When Nb6C5 on O-terminated diamond(110) is calculated with r²SCAN, the interface energy is 0.37 J/m².
We ran r²SCAN on Co2Si on SiGe(001) and found that its interface energy is 0.993 J/m².